Calculated properties

formula; space group; measured; theory; result
Mg2Si; Fm-3m; Debye temperature = 450 K (300 K); vdW-DF2; "longitudinal speed of sound 7.44 km/s; transverse speed of sound 4.72 km/s; Debye temperature 552 K"
Rb₂HgZr₃O₈; R3m; -; r2SCAN; formation energy -2.74 eV/atom